Q: What does WC give for BiAgNi₆ (P4/mmm, #123) (remark: doubtful; another spin order may be lower)?
A: The net magnetic moment is 0.94 μB/formula unit.

Task: estimate the r²SCAN+rVV10 result for AuAgO₃ (C2, #5).
Answer: net magnetic moment 0.00 μB/formula unit